First-principles data

IrN$_{2}$ in No. 14
functional: LDA
unit cell volume (12 atoms): 106.7 Å³

CaIrO3 in Cmcm
functional: PBEsol
volume of the unit cell (Z = 4): 224.1 Å³

HfPtSi in Pnma
functional: LDA
unit cell volume (12 atoms): 185.6 Å³

RbK3Au2Bi2 in Pm
functional: r2SCAN+rVV10
unit cell volume: 281.9 Å³
number of atoms in the cell: 8

ZrTiGe2O8 in Immm
functional: r2SCAN
conventional cell volume: 252.2 Å³
number of formula units Z: 2

LiBeBO$_{3}$ in No. 1
functional: r2SCAN
volume of the conventional unit cell (Z = 1): 47.16 Å³
volume per atom: 7.860 Å³

BaYSe$_{2}$H in No. 123
functional: PBEsol
volume of the conventional unit cell: 128.3 Å³
number of formula units Z: 1
volume per atom: 25.67 Å³

YMoSe3 in C2/m
functional: r2SCAN+rVV10
conventional cell volume (20 atoms): 434.0 Å³